Nb5GaSb2 (I4/mcm) by DFT-r2SCAN → C11 324 GPa, C12 118 GPa, C13 98.7 GPa, C33 294 GPa, C44 84.2 GPa, C66 93.6 GPa
monoclinic Rb2SbB3O8 (P21/c) by DFT-r2SCAN → C11 190 GPa, C12 26.1 GPa, C13 39.1 GPa, C22 119 GPa, C23 32.3 GPa, C33 93.2 GPa
α-sodium metavanadate by DFT-r2SCAN → C11 53.6 GPa, C12 27.2 GPa, C13 27.5 GPa, C22 40.0 GPa, C23 19.2 GPa, C33 120 GPa
triclinic NiSnOS (P-1) by DFT-r2SCAN → C24 5.5 GPa, C25 -0.2 GPa, C26 3.7 GPa, C34 -4.4 GPa, C35 0.6 GPa, C36 3.4 GPa
triclinic K3Cu2HP4O14 (P-1) by DFT-r2SCAN → C45 -5.0 GPa, C46 1.3 GPa, C56 -6.8 GPa
tetragonal CaMg3GeN4 (I41/a) by DFT-r2SCAN → C11 198 GPa, C12 91.4 GPa, C13 67.2 GPa, C33 196 GPa, C44 54.0 GPa, C66 93.3 GPa
monoclinic Mg4Pd2Sn3 (C2/m) by DFT-r2SCAN → C46 -12.4 GPa
monoclinic chromium(II) bromide (CrBr2) (C2/m) by r²SCAN+U+rVV10 → C11 32.0 GPa, C12 12.3 GPa, C13 8.7 GPa, C22 85.1 GPa, C23 10.0 GPa, C33 24.2 GPa
triclinic C14H13N3OS (P-1) by r²SCAN+rVV10 → C45 -3.9 GPa, C46 0.2 GPa, C56 2.0 GPa
Ba2Cu2AlF11 (P32) by DFT-r2SCAN → C15 0.9 GPa
LaMg2Ni (Cmcm) by DFT-r2SCAN → C11 60.2 GPa, C12 42.9 GPa, C13 55.0 GPa, C22 95.6 GPa, C23 27.9 GPa, C33 73.1 GPa
orthorhombic Sc6SiTe2 (Pnma) by DFT-r2SCAN → C44 58.4 GPa, C55 50.7 GPa, C66 61.3 GPa
hexagonal Ba3MoN3 (P63/m) by r²SCAN+rVV10 → C11 69.2 GPa, C12 19.7 GPa, C13 38.0 GPa, C33 100 GPa, C44 25.4 GPa
rhombohedral CaHfAsP (R3m) by DFT-r2SCAN → C11 160 GPa, C12 39.4 GPa, C13 51.0 GPa, C33 146 GPa, C44 68.5 GPa, C14 20.1 GPa
monoclinic Mg5MnS6 (C2/m) by DFT-r2SCAN → C44 54.2 GPa, C55 54.2 GPa, C66 55.9 GPa, C15 2.4 GPa, C25 -2.5 GPa, C35 0.0 GPa
tetragonal SrPt2GeSi (P4/nmm) by DFT-r2SCAN → C11 179 GPa, C12 59.3 GPa, C13 91.7 GPa, C33 168 GPa, C44 54.3 GPa, C66 6.4 GPa
BaY2TiN4 (Cmcm) by DFT-r2SCAN → C11 244 GPa, C12 71.8 GPa, C13 81.9 GPa, C22 254 GPa, C23 64.9 GPa, C33 246 GPa
trigonal Sr3MnHf2O9 (P-3m1) by r²SCAN+U → C11 320 GPa, C12 103 GPa, C13 112 GPa, C33 302 GPa, C44 124 GPa, C14 -21.0 GPa
orthorhombic SbTe3 (Pmmm) by r²SCAN+rVV10 (remark: elastically unstable) → C44 -4.6 GPa, C55 7.0 GPa, C66 5.4 GPa
V3PdCu (I4mm) by DFT-r2SCAN → C11 193 GPa, C12 146 GPa, C13 131 GPa, C33 234 GPa, C44 78.2 GPa, C66 89.5 GPa
CaPtAl9 (P63/mmc) by DFT-r2SCAN → C11 110 GPa, C12 66.2 GPa, C13 54.6 GPa, C33 189 GPa, C44 39.6 GPa
tetragonal Ag2MnInSe4 (I-4) by r²SCAN+rVV10 → C11 62.4 GPa, C12 54.7 GPa, C13 51.6 GPa, C33 57.8 GPa, C44 11.0 GPa, C66 15.5 GPa
orthorhombic Sr3GaAlGe2 (Imm2) by DFT-r2SCAN → C44 28.1 GPa, C55 30.9 GPa, C66 36.9 GPa
monoclinic Ba3Hf2VO9 (C2/m) by r²SCAN+U → C46 -5.1 GPa
Ir2ZnAl (P4/mmm) by DFT-r2SCAN → C11 391 GPa, C12 170 GPa, C13 174 GPa, C33 369 GPa, C44 139 GPa, C66 135 GPa
trigonal LaScRuO6 (P312) by DFT-r2SCAN → C11 230 GPa, C12 128 GPa, C13 98.4 GPa, C33 151 GPa, C44 52.1 GPa, C15 -18.6 GPa
triclinic ZrTi2O6 (P1) by DFT-r2SCAN → C11 339 GPa, C12 162 GPa, C13 177 GPa, C22 220 GPa, C23 78.5 GPa, C33 328 GPa
C10H16O2 (Cc) by r²SCAN+rVV10 → C11 30.0 GPa, C12 7.3 GPa, C13 8.9 GPa, C22 25.4 GPa, C23 11.3 GPa, C33 19.7 GPa
C-type CrP3O9 (Cc) by r²SCAN+U → C46 4.4 GPa
triclinic SrZnCr(PO4)2 (P-1) by r²SCAN+U → C24 -18.5 GPa, C25 12.2 GPa, C26 11.8 GPa, C34 -3.7 GPa, C35 13.3 GPa, C36 5.4 GPa
monoclinic Ca2YSbO6 (Pc) by DFT-r2SCAN → C44 75.6 GPa, C55 60.1 GPa, C66 70.7 GPa, C15 -8.0 GPa, C25 -20.4 GPa, C35 16.2 GPa
orthorhombic Sm2Tl (Pmmn) by DFT-r2SCAN → C44 24.6 GPa, C55 15.2 GPa, C66 31.7 GPa